DFT results

- CaN2Sb2Sr in Pm, #6: r2SCAN+D3(BJ)-ATM mixing enthalpy with respect to P21/m CaSbN and P21/m SrSbN 24.32 meV atom⁻¹